First-principles data

Crystal & Symmetry & Case & Functional & Remark & Result \\
\hline
tetragonal SnCuAg & I4/mmm, no. 139 & (100) facet, 8.2 Å thick & PBEsol & - & surface energy per unit area 0.96 J m-2 \\
MgNi4Cu & F-43m & neutral Mg vacancy, Mg-rich & r2SCAN & - & formation energy before geometry optimization 3.10 eV \\
trigonal Al$_4$Ga$_4$Te$_3$Se$_5$ & P3m1, no. 156 & As$_\text{Te}$ (site 1 of 3), 1 of 9 replaced & r2SCAN+rVV10 & doubtful & M$_{tot}$ per cell 0.335 μB; maximum site-projected spin moment 0.049 μB \\
tetragonal BiInPt$_5$ & P4/mmm, no. 123 & - & r2SCAN & - & average Bader charge of Pt -0.40 e; average Bader charge of In 1.18 e; average Bader charge of Bi 0.79 e \\